Ge4Se3S [#31], (1 0 0) slab, Ge2SeS-terminated, with Ge2Se2 beneath, from the bulk band edges by r2SCAN => E_vac − E_CBM 3.60 eV
SnBr2 (tin(II) bromide) [#176], (10-10) slab, 14.3 Å thick film by HSE12s => E_vac − E_CBM 3.50 eV
Ca3Si2As4 [P21/c], (141) surface, ending in 3 Si over Si, from the bulk band edges by r2SCAN => E_vac − E_CBM 3.22 eV
TbBi2O4Br [#123], (1 0 2) slab, O-terminated, with O and Bi beneath, from the bulk band edges by HSE06 (remark: 4f levels left out) => E_vac − E_CBM 4.05 eV
Ba2OTe [#129], (0 0 1) slab, Ba-terminated, with Te beneath, from the bulk band edges by HSE06 => E_vac − E_CBM 1.83 eV
β-copper gallium oxide, (0 1 0) slab, O-terminated, with CuGa beneath, from the bulk band edges by HSE06 => E_vac − E_CBM 5.14 eV
Ba3Mn2O8 (barium manganate(V)) [#166], (01-12) slab, O-terminated, with Ba beneath, from the bulk band edges by r²SCAN+U => E_vac − E_CBM 2.62 eV
SrCaF4 [R-3m], (01-15) surface, ending in F over Sr, from the bulk band edges by HSE06 => E_vac − E_CBM -0.47 eV